Calculations on CsTaWN4 (space group P-3, no. 147) with r2SCAN+rVV10 yield a cell volume (Z = 2) of 278.2 Å³.
With r2SCAN+rVV10, we obtain for Li2CdCl4 (space group Imma, no. 74) a unit cell volume (28 atoms) of 589.4 Å³ and a volume per atom of 21.05 Å³.